We ran r2SCAN on SrNbO₃ [Imma] and found that its unit cell volume is 261.9 Å³ and its number of formula units Z is 4.
When TiV₂B [Cmcm] is calculated with PBE, the unit cell volume is 193.8 Å³ and the number of formula units Z is 4.
When Ag₂CdF₄ [Cmmm] is calculated with r2SCAN, the cell volume V is 239.0 Å³ and the number of formula units Z is 2.
We ran PBE+D3(BJ) on ZnSnBr₆ [R3] and found that its unit-cell volume (hexagonal axes, Z = 3) is 705.3 Å³.
We ran r2SCAN on Y₁₁TaF₃₆ [C2] and found that its unit cell volume is 1101 Å³ and its number of formula units Z is 2.
We ran BEEF-vdW on Zr₃As [I4̄] and found that its unit-cell volume (32 atoms) is 670.5 Å³ and its volume per atom is 20.95 Å³.
We ran r2SCAN on alpha-TiPd and found that its unit-cell volume is 61.76 Å³, its number of formula units Z is 2 and its volume per atom is 15.44 Å³.
We ran r2SCAN on GdRh₂Si₂ [I4/mmm] and found that its unit cell volume is 164.4 Å³ and its number of atoms in the cell is 10.
When Zn2Sn2SbAs3 [C2] is calculated with r²SCAN+rVV10, the conventional cell volume is 422.4 Å³, the number of formula units Z is 2 and the volume per atom is 26.40 Å³.
We ran r2SCAN on CeW₂Si₂C [P4/mmm] and found that its unit-cell volume is 95.46 Å³, its number of formula units Z is 1 and its volume per atom is 15.91 Å³.
We ran r²SCAN+rVV10 on pyrite-type SnO₂ and found that its unit cell volume (Z = 4) is 131.8 Å³.
We ran PBEsol on CrVBi2 [P-3m1] and found that its cell volume (4 atoms) is 86.94 Å³.
We ran rev-vdW-DF2 on Ba₅YO₆ [C2/m] and found that its unit cell volume is 466.1 Å³, its number of atoms in the cell is 24 and its volume per atom is 19.42 Å³.
When Ga₃PSb₂ [P3m1] is calculated with PBE, the unit-cell volume is 321.4 Å³ and the number of formula units Z is 2.
When RbBrO₃ [R3m] is calculated with r2SCAN, the unit cell volume (hexagonal axes) is 270.0 Å³ and the number of atoms in the cell is 15.
We ran r2SCAN on Ca₃Ni₂Ge₃ [Cmcm] and found that its unit cell volume (32 atoms) is 633.0 Å³.
When ZrWRe [Imma] is calculated with r2SCAN, the cell volume V is 215.3 Å³, the number of atoms in the cell is 12 and the volume per atom is 17.94 Å³.
When Sr₃AcAl₈ [Pmma] is calculated with r2SCAN, the volume of the unit cell is 609.6 Å³ and the number of formula units Z is 2.
We ran PBEsol on MgCdSSe [R3m] and found that its unit cell volume (hexagonal axes) is 243.9 Å³ and its number of formula units Z is 3.
We ran PBEsol on K₃NbO₄ [I4̄2m] and found that its cell volume V (Z = 2) is 342.1 Å³ and its volume per atom is 21.38 Å³.
We ran r2SCAN on SrPt₆P₂ [Pa3̄] and found that its unit-cell volume is 617.8 Å³ and its number of formula units Z is 4.
We ran r²SCAN+D3(BJ) on Ti6Hf2NbIn3 [Cmmm] and found that its volume of the conventional unit cell is 449.0 Å³ and its number of formula units Z is 2.
We ran vdW-DF3-opt2 on Sc₂ZrN₂ [R3̄m] and found that its volume of the unit cell (hexagonal axes) is 214.2 Å³ and its number of atoms in the cell is 15.
We ran HSE06 on Pd₂OCl₂ [I4₁/amd] and found that its conventional cell volume is 403.8 Å³ and its number of formula units Z is 4.
We ran r2SCAN on CsDyS₂ [P6₃/mmc] and found that its unit cell volume is 232.4 Å³ and its number of formula units Z is 2.
When GeBi₂In₂Te₇ [P3̄m1] is calculated with rev-vdW-DF2, the volume of the unit cell (12 atoms) is 383.4 Å³.
When Ba₆SiGeO₁₀ [I4̄2m] is calculated with PBEsol, the volume of the unit cell (36 atoms) is 607.6 Å³ and the volume per atom is 16.88 Å³.
We ran HSE06 on TaNbCrRu [P4mm] and found that its unit cell volume (4 atoms) is 60.06 Å³.
We ran r2SCAN on Gd₂Mo₂C₃ [C2/m] and found that its volume of the conventional unit cell is 211.7 Å³ and its number of formula units Z is 2.
When rock-salt AlN is calculated with PET-OMAD-S+D3(BJ) (machine-learned potential), the unit cell volume (Z = 4) is 64.84 Å³.
When CdHg₃S₄ [P4̄3m] is calculated with PBEsol, the conventional cell volume is 202.8 Å³ and the number of atoms in the cell is 8.
When CdPb₂SeTe₂ [I4̄m2] is calculated with HSE06, the unit cell volume is 492.9 Å³ and the number of atoms in the cell is 12.